Calculated properties

Within PBE+D3(BJ), CdI2-type PdTe2 is found to have a unit cell volume of 71.48 Å³, a number of formula units Z of 1 and a volume per atom of 23.83 Å³. Within DFT-PBE, the holmium nickel germanide HoNi8Ge3 (space group No. 15) is found to have a volume of the unit cell of 620.6 Å³ and a number of atoms in the cell of 48. Within WC, BiSbS3 (space group No. 5) is found to have a unit cell volume (20 atoms) of 475.3 Å³. intermetallic Ti2Cd (space group No. 139) was studied in DFT-r2SCAN, where its cell volume equals 109.0 Å³ and its number of formula units Z equals 2. Within r2SCAN+D3(BJ), In5P3As2 (space group No. 160) is found to have a cell volume (hexagonal axes) of 793.1 Å³ and a number of formula units Z of 3. Within Stillinger-Weber (force field), the cadmium mercury telluride Cd2HgTe3 (space group No. 6) is found to have a volume of the conventional unit cell of 406.6 Å³ and a number of atoms in the cell of 12. Within DFT-PBEsol, the zirconium gallium nitride Zr2GaN (space group No. 194) is found to have a volume of the conventional unit cell (Z = 2) of 126.0 Å³. LiCuZnSnS2Se2 (space group No. 1) was studied in optB88-vdW, where its conventional cell volume equals 182.3 Å³ and its number of formula units Z equals 1. chalcopyrite ZnSiAs2 was studied in r2SCAN+D4, where its unit cell volume equals 339.5 Å³ and its number of formula units Z equals 4. MgH2TeO5 (space group C2/c) was studied in DFT-r2SCAN, where its conventional cell volume (Z = 4) equals 427.0 Å³ and its volume per atom equals 11.86 Å³. intermetallic TiCrIr6 (space group No. 123) was studied in DFT-r2SCAN (remark: doubtful), where its unit cell volume (8 atoms) equals 112.3 Å³ and its volume per atom equals 14.04 Å³. Within PET-OMat-S (machine-learned potential), zincblende SiGe is found to have a unit-cell volume (8 atoms) of 175.6 Å³. GeMoO4 (space group No. 14) was studied in r2SCAN+U, where its cell volume (Z = 2) equals 125.0 Å³ and its volume per atom equals 10.42 Å³. Pb2BiNbO6 (space group P4/mmm) was studied in SevenNet-l3i5 (machine-learned potential), where its cell volume (Z = 1) equals 156.0 Å³. Within DFT-PBE, ZrCuSiP (space group P4/nmm) is found to have a unit cell volume (8 atoms) of 122.6 Å³. Zn2Al2SnAs4Se (space group I-4m2) was studied in DFT-r2SCAN, where its cell volume V equals 479.2 Å³ and its number of atoms in the cell equals 20. Na5Mn5P4N (space group No. 12) was studied in DFT-r2SCAN, where its unit cell volume equals 1079 Å³ and its number of formula units Z equals 4. Within PET-OMat-S (machine-learned potential), Zn4S2SeTe (space group P3m1) is found to have a volume of the unit cell (8 atoms) of 186.5 Å³ and a volume per atom of 23.32 Å³. LiVBr4 (space group P21/c) was studied in r2SCAN+U+rVV10, where its volume of the conventional unit cell equals 292.0 Å³ and its number of atoms in the cell equals 12. PtCu2Al (space group I-4m2) was studied in EAM (force field), where its unit cell volume (8 atoms) equals 105.2 Å³. the beryllium cadmium selenide BeCd3Se4 (space group No. 160) was studied in PET-OMat-S (machine-learned potential), where its unit cell volume (hexagonal axes) equals 639.5 Å³, its number of atoms in the cell equals 24 and its volume per atom equals 26.65 Å³. Within DFT-r2SCAN, the scandium iridium oxide Sc5Ir2O12 (space group No. 12) is found to have a conventional cell volume (Z = 2) of 430.2 Å³. the potassium thallium tantalum oxide KTl2TaO4 (space group No. 8) was studied in DFT-PBEsol, where its unit-cell volume (Z = 2) equals 335.5 Å³. Within DFT-r2SCAN, NbCrCSi (space group Pmm2) is found to have a cell volume V (Z = 1) of 49.50 Å³.